DFT results

potassium iododichloride in Pnma, No. 62 by r2SCAN+rVV10 -> magnetic moment 0.00 μB per formula unit
Er2Cu4P5 in I4/mmm by DFT-r2SCAN (remark: 4f moments left out) -> magnetic moment 0.00 μB per formula unit
Tc₂YLaO₁₀ in P-4m2, No. 115 by DFT-r2SCAN -> magnetic moment 0.00 μB per formula unit
RbTlLiMnH6 in P3m1 by DFT (LDA) (remark: another spin order may be lower) -> magnetic moment 2.0 μB per formula unit
In18MoN20 in Pmn21 by DFT-r2SCAN -> magnetic moment 0.00 μB per formula unit
LaMg2Bi2 in P-3m1 by optB86b-vdW -> magnetic moment 0.00 μB per formula unit
TmO₂H₂Cl in P2₁/m, No. 11 by optB86b-vdW (remark: 4f moments left out) -> magnetic moment 0.00 μB per formula unit
Na5CrF8 in R-3m by PBE+U (remark: another spin order may be lower) -> magnetic moment 3.00 μB per formula unit
HfMnCo4 in F-43m by DFT-r2SCAN -> magnetic moment 9.50 μB per formula unit
PtAcSb in F-43m, No. 216 by optB86b-vdW -> magnetic moment 0.00 μB per formula unit
Ra2BaZrO5 in P4/mmm by DFT-r2SCAN -> magnetic moment 0.00 μB per formula unit
Cs2CaYBr6 in R3m by DFT-r2SCAN -> magnetic moment 0.00 μB per formula unit
BiAgFr₂ in Cmcm, No. 63 by r2SCAN+rVV10 -> magnetic moment 0.00 μB per formula unit
rutile chromium(IV) oxide by r2SCAN+U -> magnetic moment 2.00 μB per formula unit
RuLiF₆ in R-3, No. 148 by TASK (remark: other calculations of this phase find no net moment) -> magnetic moment 3.00 μB per formula unit
SrBeC₂O₆ in C2, No. 5 by DFT-HSE06 -> magnetic moment 0.00 μB per formula unit
pyrite-type manganese ditelluride by LAK (remark: in its own antiferromagnetic order) -> magnetic moment 0.00 μB per formula unit
Gd₄CaO₇ in P-1, No. 2 by DFT-r2SCAN (remark: the magnetic order is undecided) -> magnetic moment 3.50 μB per formula unit
KTi3O6 in P21/m by HSE12s (remark: another spin order may be lower) -> magnetic moment 1.0 μB per formula unit
Sn₂O in P-1, No. 2 by r2SCAN+rVV10 -> magnetic moment 0.00 μB per formula unit
thulium aluminium garnet in Pm, No. 6 by DFT-r2SCAN (remark: 4f moments left out) -> magnetic moment 0.00 μB per formula unit
CaCu5-type Ni₅Y by DFT-r2SCAN -> magnetic moment 1.89 μB per formula unit
cobalt thiophosphate in C2, No. 5 by rVV10 (remark: not the ground state; doubtful) -> magnetic moment 0.26 μB per formula unit
BiLaSe₃ in P2₁/m, No. 11 by r2SCAN+D4 -> magnetic moment 0.00 μB per formula unit
InCu₂Tb₂ in P4/mbm, No. 127 by DFT-r2SCAN (remark: 4f moments left out) -> magnetic moment 0.00 μB per formula unit
CsCl-type IrSc by DFT (LDA) -> magnetic moment 0.00 μB per formula unit
alpha′-europium(II) orthosilicate by DFT-r2SCAN -> magnetic moment 14.0 μB per formula unit
Ga₃SiCN₃ in Pmn2₁, No. 31 by HSE06+D3 -> magnetic moment 0.00 μB per formula unit
MnTeO₃F in P2₁/c, No. 14 by DFT-r2SCAN (remark: another spin order may be lower) -> magnetic moment 4.00 μB per formula unit
GaNaSe₂ in I4/mcm, No. 140 by DFT-r2SCAN -> magnetic moment 0.00 μB per formula unit
TcCePN in P4/nmm, No. 129 by DFT-r2SCAN -> magnetic moment 0.31 μB per formula unit
CdCo₂RhSc₄ in R-3m, No. 166 by DFT-PBEsol -> magnetic moment 0.29 μB per formula unit